Computed values

formula  symmetry  case  theory  remark  result  observed
holmium iron garnet (Ho3Fe5O12)  -  -  r2SCAN+U  -  crystal density 6.82 g cm⁻³; E_compound − E_competing phases 1 meV per atom  density = 6.77 g/cm³ (garnet, X-ray density)
Cr2AlSi3  P4mm  -  r2SCAN+SOC  -  total spin magnetisation (μ₀M_spin) 0.16 T  -
MnVSbO6  Pbcn  -  r2SCAN+U  -  K/μ 2.10; longitudinal sound velocity 6.76 km/s; S-wave velocity VS 3.65 km/s; average sound velocity 4.07 km/s; Debye temperature (ΘD) 545 K; κL,min 1.6 W/mK  -
stannite Ag2ZnSiSe4  I-42m  -  HSE06  -  theoretical bandgap 1.4 eV  -
Fm-3m LaTe(100) on P-3m1 HfS2(0001)  -  -  r2SCAN+rVV10  this method failed a lab check: work of separation  work per unit area to separate the interface into two free surfaces 1.20 J/m^2  -
Cu2Si  Cmmm  -  r²SCAN  -  maximum ρλ over the transport axes 10.7 ×10⁻¹⁶ Ω m²  -
Mg4Ag3In2  C2/m  -  r²SCAN  -  average QTAIM charge of Mg 1.51 e; average QTAIM charge of Ag -1.23 e; average QTAIM charge of In -1.16 e  -
Y2FeAu  P4/mmm  under biaxial strain of +1.5% in the (001) plane, other dimensions fixed  HSE06  -  theoretical bandgap 0.0 eV  -
MgZnGa  P-6m2  (11-20) surface, 13.0 Å film  r²SCAN  -  theoretical bandgap 0.0 eV  -
MgBeZn2Se4  Fmm2  -  HSE06  -  unit cell dimension a 8.013 Å; lattice parameter b 8.014 Å; c 11.03 Å; crystal density 4.501 g cm⁻³; ⟨dNN⟩ 2.342 Å  -
α-germanium telluride  -  La_Ge defect  DD-RSH-CAM  further charges may be stable  ε(+/0) − Ev 0.56 eV; Ec − ε(+/0) 0.00 eV  -
Zn4SeSPo2  I-4  +2% uniaxial strain along [110]  PBEsol+D3  -  theoretical smallest direct gap 0.515 eV  -
CuSO4  Pnma  -  RPBE  it relaxed far from the starting structure  ε∞ 6.53  -
ytterbium dicarbide (YbC2)  I4/mmm  (101) slab, half a plane of Yb termination above C  r²SCAN  -  E_surf 1.8 J/m^2  -
Na2ScInBr6  R3  -  r2SCAN+rVV10 shifted to the HSE06 gap  -  refractive index in the long-wavelength limit 1.94; ε∞ 3.77; refractive index at a wavelength of 589 nm 2.03; long-wavelength birefringence 0.000; double refraction for 589 nm light 0.007; Abbe value 12  -
Ba9SrCa2  P4/mmm  neutral O interstitial, 24-atom cell  r²SCAN  -  largest displacement magnitude among host-lattice atoms 0.500 Å  -
yttrium monoxide (YO)  Fddd  -  r²SCAN  -  average QTAIM charge of Y 1.53 e; average QTAIM charge of O -1.53 e  -
Ca2Zr7O16  R-3  -  r²SCAN  -  mean atomic volume 12 A^3/atom  -
InAlP2 (001) with a WRh3 overlayer  -  -  r²SCAN  -  interface energy E_int 0.15 J/m^2  -
WRhPtNi  I-4m2  -  HSE06  -  theoretical bandgap 0.0 eV  -
RuZn2Si  P63/mmc  -  r²SCAN  -  absorption cross section per unit volume of a small sphere in water from 400 to 700 nm 11 μm²/μm³; absorption cross section per unit volume of a small sphere in water from 700 to 1350 nm 8.5 μm²/μm³  -
Ti3Zn3O  Fd-3m  -  r²SCAN  -  optical reflectivity R at 450 nm 44 %; optical reflectivity R at 550 nm 48 %; optical reflectivity R at 633 nm 51 %; optical reflectivity R at 650 nm 52 %  -
Ta(BF4)F4  C2/m  -  r2SCAN+rVV10  -  ΔHf -3.3 eV/atom  -
calcium pyrophosphate (Ca2P2O7)  P21/c  electrons in the conduction band  HSE06+SOC  -  maximum power factor divided by relaxation time at room temperature 3.0 ×10¹⁰ W/(m K² s); maximum power factor divided by relaxation time at 600 K 8.2 ×10¹⁰ W/(m K² s); maximum power factor divided by relaxation time at 900 K 14 ×10¹⁰ W/(m K² s)  -